formula	space group	system	method	result
chalcopyrite MgGeSb2	-	sodium atom occupying a magnesium lattice site	the study of a defect (r2SCAN+rVV10, against HSE06's band edges)	ΔEf of the defect at midgap under optimal growth conditions for its formation 1.12 eV
Be13C5N2	C2	B on C's site	the study of a defect (r2SCAN, against HSE06's band edges)	ΔEf of the defect at midgap under optimal growth conditions for its formation 0.90 eV
MgIn2N2	R-3m	interstitial Cl	the study of a defect (r2SCAN, against HSE06's band edges)	ΔEf of the defect at midgap under optimal growth conditions for its formation 2.94 eV; interstitial formation energy at mid-gap (elemental reference) 0.39 eV
cubic beryllium polonide	F-43m	interstitial hydrogen	the study of a defect (r2SCAN, against HSE06's band edges)	ΔEf of the defect at midgap under optimal growth conditions for its formation 1.37 eV
orthorhombic PrTeI	Pmmn	interstitial sodium	the study of a defect (r2SCAN+rVV10, against HSE06's band edges)	ΔEf of the defect at midgap under optimal growth conditions for its formation -0.73 eV; interstitial formation energy at mid-gap (elemental reference) -2.00 eV
Sr5Sb2O2	Ima2	P on O's site	the study of a defect (r2SCAN+rVV10, against HSE06's band edges, with one trapped carrier's self-interaction removed)	ΔEf of the defect at midgap under optimal growth conditions for its formation 0.63 eV; mid-gap defect formation energy minimised over sites and allowed chemical potentials 0.63 eV
orthorhombic CdGaON	Pca2_1	silver atom occupying a cadmium lattice site	the study of a defect (r2SCAN, against HSE06's band edges, with one trapped carrier's self-interaction removed)	ΔEf of the defect at midgap under optimal growth conditions for its formation 2.76 eV
zinc blende magnesium telluride	-	lithium atom occupying a magnesium lattice site	the study of a defect (r2SCAN+rVV10, against HSE06's band edges, with one trapped carrier's self-interaction removed)	ΔEf of the defect at midgap under optimal growth conditions for its formation 0.14 eV
tetragonal sulfuryl fluoride	P4_12_12	phosphorus atom occupying a sulfur lattice site	the study of a defect (r2SCAN+rVV10, against HSE06's band edges)	ΔEf of the defect at midgap under optimal growth conditions for its formation 1.36 eV
hexagonal molybdenum dinitride	P-6m2	oxygen atom occupying a nitrogen lattice site	the study of a defect (r2SCAN, against HSE06's band edges)	ΔEf of the defect at midgap under optimal growth conditions for its formation 2.28 eV
rhombohedral Zn3BeS4	R3m	antimony atom occupying a sulfur lattice site	the study of a defect (r2SCAN, against HSE06's band edges, with one trapped carrier's self-interaction removed)	ΔEf of the defect at midgap under optimal growth conditions for its formation 1.34 eV
calcite-type indium borate	-	interstitial hydrogen	the study of a defect (r2SCAN, against HSE06's band edges)	ΔEf of the defect at midgap under optimal growth conditions for its formation 0.76 eV
rhombohedral MgHgSeS	R3m	interstitial hydrogen	the study of a defect (r2SCAN+rVV10, against HSE06's band edges)	ΔEf of the defect at midgap under optimal growth conditions for its formation 1.19 eV
In2AlN3	Cmc21	Co on Al's site	the study of a defect (r2SCAN, against HSE06's band edges)	ΔEf of the defect at midgap under optimal growth conditions for its formation 1.52 eV
gallium nitride	-	interstitial lithium	the study of a defect (r2SCAN, against HSE06's band edges)	ΔEf of the defect at midgap under optimal growth conditions for its formation 0.82 eV; interstitial formation energy at mid-gap (elemental reference) 0.28 eV